Calculated properties

r2SCAN+rVV10 gives BiAs3 (space group Pmm2) a Bader volume averaged over Bi sites of 26.4 Å3 and a Bader volume averaged over As sites of 24.8 Å3.

r2SCAN with HSE06 band edges predicts that Li_{Ca} in calcium gold oxide CaAu2O4 (space group I4_1/a) (Δμ from equilibrium with the host's decomposition products) (remark: further charges may be stable) has a defect formation energy E^f for a mid-gap Fermi level of 1.99 eV.

r2SCAN+U predicts that the strontium neptunium oxide Sr5Np5O19 (space group P1) has an average Sr Bader charge of 1.65 e, an average Np Bader charge of 2.80 e and an average O Bader charge of -1.17 e.

r²SCAN predicts that Y6SbS4 (space group Cmcm) has an average Y Bader charge of 1.55 e, an average Sb Bader charge of -2.20 e and an average S Bader charge of -1.74 e.

r2SCAN+rVV10 gives Rb2PaI5Cl (space group I4mm) a Bader volume averaged over Rb sites of 33.4 Å3, a Bader volume averaged over Pa sites of 21.5 Å3, a Bader volume averaged over I sites of 52.7 Å3 and a Bader volume averaged over Cl sites of 38.4 Å3.

GGA-PBEsol gives Pb3CdS4 (space group P-43m) a median optical transition energy of 4.246 eV.

r²SCAN gives the scandium telluride Sc3Te4 (space group Cmmm) a K_0 of 50 GPa.

r²SCAN predicts that the W-Mo compound W4Mo5 (space group I4/mmm) has an average W Bader charge of -0.08 e and an average Mo Bader charge of 0.07 e.